Formula & Space group & System & Method & Result \\
\hline
ordered Mg0.5Cd0.25Zn0.25O & #99 & - & BLYP & modulus of rigidity (Hill average) 40.21 GPa; modulus of elasticity (Hill average) 106.5 GPa; single-crystal elastic constant C11 251.7 GPa; single-crystal elastic constant C12 53.43 GPa; single-crystal elastic constant C13 99.00 GPa \\
MgZn2Te3 & #119 & - & an optimally tuned hybrid (PBE-based) & tuned short-range Hartree–Fock exchange fraction 38.2 %; Wannier spread Ω of the orbital used for tuning 2.88 Å² \\
InRh4S8 & F-43m & - & r²SCAN & plasma frequency ωp 1.37 eV; vF,rms 1.37 ×10⁵ m/s; ρ0λ product 39.0 ×10⁻¹⁶ Ω m² \\
HfTiCo2B6 & C2/m & - & r²SCAN & formation energy -0.70 eV atom⁻¹ \\
CsAlTiO4 & #33 & - & r²SCAN & D_calc 3.52 g/cm^3; energy relative to competing phases -26 meV atom⁻¹; E_coh 5.98 eV atom⁻¹ \\
Cs2Ho2PaS6 & #12 & - & r2SCAN+rVV10 & effective mass of conduction electrons along a direction inclined 10° to the reciprocal lattice vector a* 1.1 m_0; me* along b 1.2 m_0; electron effective mass along a direction 10° from [001] 1.2 m_0 \\
Y2CuAl3 & #166 & spin-orbit: if heavy & linear response in r2SCAN & λ 0.37 \\
SrFeCoSi2 & #119 & under biaxial strain of +0.75% in the (001) plane & r²SCAN & lowest Γ-point phonon frequency excluding acoustic modes (imaginary reported as negative) 148.9 cm-1 \\
K2Cd(SeO3)2 & #166 & missing O atom & r2SCAN with HSE06 band edges & (+1/0) CTL above the VBM 2.24 eV; (+1/0) CTL below the CBM 3.23 eV \\
Y2BiSbO6 & #146 & - & MACE-MPA-0+D3(BJ) (machine-learned potential) & modulus of rigidity (Hill average) 28.01 GPa; modulus of elasticity (Hill average) 68.14 GPa; Γ-point frequency of the computational cell's topmost phonon branch 615.1 cm-1; excess enthalpy over a mechanical mixture of R3c YBiO3 and R3c YSbO3 15.84 meV atom⁻¹; Poisson's ratio (Voigt–Reuss–Hill average) 0.216; polycrystalline longitudinal sound velocity 3.559 km s⁻¹ \\
Sr6I7Br5 & #38 & - & r2SCAN+rVV10 & I 5p PDOS per atom integrated over occupied states 5.8; I 5p-band center vs. VBM (occupied states) -0.98 eV; Br 4p PDOS per atom integrated over occupied states 5.8; Br 4p-band center vs. VBM (occupied states) -1.75 eV \\
ordered InP0.5As0.25Sb0.25 & #156 & (11-20) surface, d_slab = 10.7 Å & HSE & surface EA 3.82 eV \\
Mg6Bi3Sb & Cmc21 & - & HSE & calculated smallest direct gap 0.81 eV; calculated band gap including spin-orbit coupling 0.33 eV; calculated smallest same-k valence-to-conduction gap with SOC 0.33 eV \\
NiGeO3 & R-3 & at 600 K & r2SCAN+U & median free path of the heat carriers 28 nm; median group velocity of heat-carrying phonons 4.0 km s⁻¹; median lifetime of the phonons responsible for heat conduction 6.2 ps \\
La4In2O & #139 & - & r²SCAN & bulk modulus 56 GPa \\
tetragonal CdGeAs2(110)/tetragonal ZnSnAs2(110) & - & - & r2SCAN+rVV10 with HSE06 band edges & valence band offset ΔEv (positive if lower in ZnSnAs2) -0.00867 eV; conduction band offset ΔEc (positive if lower in ZnSnAs2) -0.198 eV \\